A-site-ordered perovskite LaCu₃Cr₄O₁₂ was studied in r2SCAN+SOC, where its μ_orb of Cr (spins ∥ a) equals -0.022 μB.

Within r2SCAN, V₅Cr₄Ru (space group No. 123) is found to have an ωp of 4.94 eV, an rms electron group velocity at EF of 4.13 ×10⁵ m/s, an interconnect figure of merit ρλ of 9.48 ×10⁻¹⁶ Ω m², a lowest Drude plasma frequency of 3.75 eV, a Drude plasma energy (maximum over directions) of 5.44 eV and a product of resistivity and electron mean free path along the most favourable axis of 7.86 ×10⁻¹⁶ Ω m².

Within r2SCAN+rVV10, Na₂LiY₃Se₆ (space group No. 12) is found to have a vibrational contribution to the free energy at 50 K of 26 meV per atom, a vibrational contribution to the free energy at 100 K of 22 meV per atom, a vibrational contribution to the free energy at 200 K of 0.0 meV per atom, a vibrational contribution to the free energy at 298 K of -32 meV per atom, a vibrational contribution to the free energy at 600 K of -176 meV per atom and a vibrational contribution to the free energy at 1000 K of -426 meV per atom.

Within r2SCAN+rVV10, a cubic LaPd₃(110)/cubic NbRuSb(110) junction is found to have a shortest film–substrate distance of 2.64 Å and an interface dipole of -0.09 eV.

AsP₃ (space group No. 6) (T/K = 600) was studied in r2SCAN+rVV10, where its frequency at which the normalised accumulated lattice thermal conductivity for 100 nm crystallites reaches 50% equals 105 cm^-1 and its frequency at which the normalised accumulated lattice thermal conductivity for 100 nm crystallites reaches 90% equals 238 cm^-1.

Within r2SCAN+D4, the (0001) surface of Tm3N2 (space group P-3m1) is found to have a work function φ of 4.2 eV.

Within r2SCAN, MnZrS₃ (space group No. 11) is found to have a Mn 3d orbital occupancy per atom of 5.3, a Mn 3d-band center vs. VBM (occupied states) of -2.81 eV, a Zr 4d orbital occupancy per atom of 2.6, a S 3p orbital occupancy per atom of 4.8 and a S 3p-band center vs. VBM (occupied states) of -3.20 eV.

CuPt-ordered In₂SbAs was studied in r2SCAN+rVV10, where its wavelength of the dip in R(λ) equals 490 nm and its R at the reflectance dip equals 36 %.

Within HSE06, KMn6(P3O10)(P2O7)2 (space group P21/m) is found to have a maximum absolute local magnetic moment on Mn (atomic-sphere integration) of 4.28 μB.

Within r2SCAN+rVV10, Tl₅Sn₃Br₁₂ (space group No. 189) is found to have a calculated band gap including spin-orbit coupling of 0.00 eV.

Sc4AuC2As (space group P-6m2) was studied in r2SCAN, where its E_f equals -0.8 eV/atom.

Within r2SCAN, RhPtGe2 (space group Pmc21) is found to have a Vzz at the Rh nucleus of 4.48 ×10²¹ V/m².